{"compound": "monoclinic AgHfSc", "space_group": "#12", "method": "r2SCAN", "ρλ along the worst axis [×10⁻¹⁶ Ω m²]": 26.5}
{"compound": "hexagonal VTiCAs", "space_group": "#187", "method": "r2SCAN", "ρλ along the worst axis [×10⁻¹⁶ Ω m²]": 28.4}
{"compound": "Mg2Rh", "space_group": "P-62m", "method": "r2SCAN", "ρλ along the worst axis [×10⁻¹⁶ Ω m²]": 17.2}
{"compound": "monoclinic Au2Ca4Ba", "space_group": "#11", "method": "r2SCAN", "ρλ along the worst axis [×10⁻¹⁶ Ω m²]": 31.7}
{"compound": "tetragonal Au5AgNb4", "space_group": "#123", "method": "r2SCAN", "ρλ along the worst axis [×10⁻¹⁶ Ω m²]": 33.1}
{"compound": "tetragonal Cr2EuAs2", "space_group": "#139", "method": "r2SCAN", "ρλ along the worst axis [×10⁻¹⁶ Ω m²]": 38.4}
{"compound": "orthorhombic GaMg2La", "space_group": "#63", "method": "r2SCAN", "ρλ along the worst axis [×10⁻¹⁶ Ω m²]": 57.8}
{"compound": "orthorhombic Pd5La3Si", "space_group": "#74", "method": "r2SCAN", "ρλ along the worst axis [×10⁻¹⁶ Ω m²]": 35.2}
{"compound": "tetragonal PtIrKGe2", "space_group": "#119", "method": "r2SCAN", "ρλ along the worst axis [×10⁻¹⁶ Ω m²]": 82.3}
{"compound": "tetragonal Sn4Au3PtLa2", "space_group": "#115", "method": "r2SCAN", "ρλ along the worst axis [×10⁻¹⁶ Ω m²]": 30.1}
{"compound": "tetragonal In3Pd12Nb", "space_group": "#123", "method": "r2SCAN", "ρλ along the worst axis [×10⁻¹⁶ Ω m²]": 49.0}
{"compound": "monoclinic PaInTl2Te4", "space_group": "#10", "method": "r2SCAN+rVV10", "ρλ along the worst axis [×10⁻¹⁶ Ω m²]": 202}